Calculated properties

We ran r2SCAN meta-GGA on BaNi2Si2 in P4/nmm and found that its width of the hyperbolic frequency range is 0.00 eV and its average interband dielectric loss factor ε″ over the 800–2500 nm band is 18.

When Al₃MnY₂ in P6₃/mmc, no. 194 is calculated with r2SCAN meta-GGA, the width of the hyperbolic frequency range is 0.00 eV and the average interband dielectric loss factor ε″ over the 800–2500 nm band is 34.

When Al₃GaAg₄Sr₂ in P4̄m2, no. 115 is calculated with r2SCAN meta-GGA, the width of the hyperbolic frequency range is 0.00 eV and the average interband dielectric loss factor ε″ over the 800–2500 nm band is 36.

We ran r2SCAN meta-GGA on Cu₁₅Mg₂Y₂ in R3̄m, no. 166 and found that its width of the hyperbolic frequency range is 0.00 eV and its average interband dielectric loss factor ε″ over the 800–2500 nm band is 42.

We ran r2SCAN meta-GGA on ZnPdMg₂ in Cmcm, no. 63 and found that its width of the hyperbolic frequency range is 0.00 eV and its average interband dielectric loss factor ε″ over the 800–2500 nm band is 36.

When In₅Rh₂Sc₄ in P2/m, no. 10 is calculated with r2SCAN meta-GGA, the width of the hyperbolic frequency range is 0.00 eV and the average interband dielectric loss factor ε″ over the 800–2500 nm band is 43.

When Y₅P₄O in I4, no. 79 is calculated with r2SCAN meta-GGA, the width of the hyperbolic frequency range is 0.00 eV and the average interband dielectric loss factor ε″ over the 800–2500 nm band is 4.5.

We ran r2SCAN meta-GGA on Sc₅PSe₅ in C2/m, no. 12 and found that its width of the hyperbolic frequency range is 0.00 eV and its average interband dielectric loss factor ε″ over the 800–2500 nm band is 5.3.

We ran r2SCAN meta-GGA on Pd₄Ba₂GeAs₃ in P4̄m2, no. 115 and found that its width of the hyperbolic frequency range is 0.00 eV and its average interband dielectric loss factor ε″ over the 800–2500 nm band is 30.

When AlGa₂Mg in P4/mmm, no. 123 is calculated with r2SCAN meta-GGA, the width of the hyperbolic frequency range is 0.00 eV and the average interband dielectric loss factor ε″ over the 800–2500 nm band is 42.

When Pt₃PdY₂Si₄ in P4̄m2, no. 115 is calculated with r2SCAN meta-GGA, the width of the hyperbolic frequency range is 0.00 eV and the average interband dielectric loss factor ε″ over the 800–2500 nm band is 27.

We ran r2SCAN meta-GGA on In₂Ag₂Mg₅ in Cmce, no. 64 and found that its width of the hyperbolic frequency range is 0.00 eV and its average interband dielectric loss factor ε″ over the 800–2500 nm band is 62.

When Ga₆Rh₅ in Immm, no. 71 is calculated with r2SCAN meta-GGA, the width of the hyperbolic frequency range is 0.00 eV and the average interband dielectric loss factor ε″ over the 800–2500 nm band is 26.

When ZnRhLa in P6̄2m, no. 189 is calculated with r2SCAN meta-GGA, the width of the hyperbolic frequency range is 0.00 eV and the average interband dielectric loss factor ε″ over the 800–2500 nm band is 44.

We ran r2SCAN meta-GGA on Cu₂Ge in P6̄2m, no. 189 and found that its width of the hyperbolic frequency range is 0.00 eV and its average interband dielectric loss factor ε″ over the 800–2500 nm band is 44.

We ran r2SCAN meta-GGA on Sc4MgAu5 in P4/mmm and found that its width of the hyperbolic frequency range is 0.00 eV and its average interband dielectric loss factor ε″ over the 800–2500 nm band is 24.